First-principles data

r2SCAN run on ZrB2 on β-Ga2O3(001) finished: energy per unit interface area = 0.97 J/m^2
r2SCAN run on V4As3 on AlSb(001) finished: energy per unit interface area = 1.03 J/m^2
r2SCAN run on ScB12 on Si(111) finished: energy per unit interface area = 1.36 J/m^2
r2SCAN run on titanium digermanide/aluminum arsenide (001) stack finished: energy per unit interface area = 1.03 J/m^2
r2SCAN run on gold/4H-SiC(0001) stack finished: energy per unit interface area = 1.38 J/m^2
r2SCAN run on MoNi4 on O-terminated diamond(001) finished: energy per unit interface area = -0.67 J/m^2
r2SCAN run on tantalum monoboride/6H-SiC(000-1) stack finished: energy per unit interface area = 2.80 J/m^2
r2SCAN run on YZn12 on 4H-SiC(0001) finished: energy per unit interface area = 1.93 J/m^2